First-principles data

| compound | symmetry | functional | theoretical optical absorption onset relative to E$_g$ [eV] | direct-transition absorption onset at α = 10 × 10⁴ cm⁻¹ [eV] | optical absorption coefficient for vertical transitions at a wavelength of 589 nm [per μm] | theoretical maximum power conversion efficiency of a 0.5 μm thick solar cell from direct absorption [%] |
|---|---|---|---|---|---|---|
| monoclinic Sr$_2$GeSb$_2$ | P2$_1$/c | r2SCAN+rVV10 shifted to the HSE06 gap | 0.48 | 1.44 | 29 | 15.2 |
| tetragonal Rb$_2$PdF$_5$ | P4/mmm | r2SCAN shifted to the HSE06 gap | 0.03 | 2.99 | 0.00 | 4.6 |
| Cs2RbHg2Br7 | I4/mmm | r2SCAN+rVV10 shifted to the HSE06 gap | 1.05 | 3.53 | 6.2 | 8.0 |
| monoclinic C$_{12}$H$_{20}$MnN$_6$O$_8$S$_2$ | C2/m | r2SCAN+rVV10 shifted to the HSE06 gap | 0.29 | 4.28 | 0.00 | 4.2 |